Computed values

Mg3Ni2CuIn3 [P-62m] by r2SCAN => energy of formation -0.10 eV per atom
Ba₃(BO₃)As [P6₃/mmc], (112̄4)-oriented surface, top layer BaO, then BaBOAs, from the bulk band edges by r2SCAN => surface electron affinity 0.88 eV
Ni₂PtSi₂ [P4/mbm] by r2SCAN => absorption of a small sphere in water (400 to 700 nm) 13 μm²/μm³, absorption of a small sphere in water (700 to 1350 nm) 4.8 μm²/μm³
LiNbO3-type ZnSnO₃ [R3c], temperature: 300, bands: hse06, carriers: electrons, doping: 19 by AMSET (r2SCAN's bands fitted to HSE06's, with spin-orbit coupling) => mobility of electrons at 300 K by AMSET 184 cm²/(V s), mobility of electrons at 300 K by AMSET along the second-best axis 186 cm²/(V s), share of polar phonons in the pure crystal's scattering of electrons at 300 K 94 %, rate at which polar phonons scatter electrons in the pure crystal at 300 K 37.0 per ps, mobility with 10¹⁹ electrons per cm³ at 300 K by AMSET 173 cm²/(V s), conductivity with 10¹⁹ electrons per cm³ at 300 K by AMSET 277 S/cm [expt.: ZnSnO3 (amorphous): electron mobility 30 cm²/(V s) (film, equal parts ZnO and SnO2)]
R-3m Ba3As2O8(01-12) on I-42d CuGaSe2(110) by r2SCAN+rVV10 => work of separation 0.73 J/m², shortest distance across 1.94 Å, interface dipole -2.04 eV
ordered ScTe₀.₅Se₁.₅ [Cm] by BEEF-vdW => volume 23.8 Å³ per atom
Li7AsN4 [P42/nmc] by r2SCAN + SOC => valence spin splitting 0.00 meV, valence spin splitting coefficient α 0.00 eV Å, conduction spin splitting 0.00 meV, conduction spin splitting coefficient α 0.00 eV Å
YPdP [Pnma] by r2SCAN => nearest neighbours (Pd–P) 2.55 Å, nearest neighbours (Y–P) 2.85 Å
NbPdAg [I4mm] by WC => energy of formation -0.04 eV per atom
interface of InₓGa₁₋ₓP (x = 0.4375) with ZnS₁₋ₓTeₓ (x = 0.5625), coherently strained to (110)-oriented GaAs by HSE06 + SOC => hole barrier from the first layer into the second -0.161 eV, calculated first layer's gap 1.94 eV, calculated second layer's gap 2.04 eV
FeAlGe [I4mm] by WC => volume 13.0 Å³ per atom
InNHCl [P2₁/c] by HSE06+D3 => calculated least direct gap 3.73 eV, calculated band gap with spin-orbit coupling 3.73 eV, density 4.45 g/cm³, energy above competing phases 15 meV/atom
PdTiF6 [R-3] by r2SCAN => elastic constant (C11) 44.7 GPa, elastic constant (C12) -8.6 GPa, elastic constant (C13) 20.1 GPa, elastic constant (C33) 62.1 GPa, elastic constant (C44) 40.1 GPa, elastic constant (C14) -20.1 GPa
PdPt₃Sb₂ [C2/m] by r2SCAN => permittivity at 633 nm (ε1) -5.3, permittivity at 633 nm (ε2) 21
Y₄SbPSe₂ [P2/m] by r2SCAN+rVV10 => mean interband ε2 from 800 to 2500 nm 5.4
Zr3C2N [I4/mmm] by r2SCAN => nearest neighbours (Zr–C) 2.31 Å, nearest neighbours (Zr–N) 2.34 Å
NaReO₄ [I4₁/a], (001)-oriented surface, top layer 2 O, then NaRe, from the bulk band edges by r2SCAN => surface ionization energy 8.42 eV
CaCuScTe₃ [P2₁/m] by r2SCAN+rVV10 shifted to the HSE06 gap => refractive index at 589 nm (at 36° from a) 3.39, refractive index at 589 nm (along b) 3.78, refractive index at 589 nm (at 49° from c) 4.25
Ga₃NP₂ [I4̄m2], neutral nitrogen on the phosphorus site, pure-element reservoirs, 30-atom supercell by HSE06 (remark: doubtful: it includes the strain energy of another functional's geometry) => defect formation energy 0.28 eV
Sr(AsF6)F [P-1] by r2SCAN => volume 13.8 Å³ per atom
K₃Na₂PuO₆ [C2/m] by r2SCAN => effective density of valence states at 300 K 4e+20 per cm³, distance to the next valence band of its spin 0.00 eV, distance to the valence top of the other spin 0.07 eV
Y₄AgS₂ [Cmcm] by r2SCAN => mean Bader basin volume (Y) 18.5 Å³, mean Bader basin volume (Ag) 40.5 Å³, mean Bader basin volume (S) 27.4 Å³
Zr3Co4Zn [R-3m] by r2SCAN => volume 15.1 Å³ per atom
chalcopyrite AgAlTe₂, temperature: 300 by Boltzmann equation in r2SCAN+rVV10 => mean lattice thermal conductivity at 300 K by the Boltzmann equation in r2SCAN 1.52 W/(m K), lattice thermal conductivity in its worst direction at 300 K by the Boltzmann equation in r2SCAN 1.43 W/(m K), ratio of the best direction's lattice thermal conductivity to the worst's at 300 K by the Boltzmann equation in r2SCAN 1.10, mean width of the phonons, as a share of their frequency, at 300 K by the Boltzmann equation in r2SCAN 2.71 %, share of the lattice thermal conductivity that is tunnelling between modes at 300 K by the Boltzmann equation in r2SCAN 5.59 %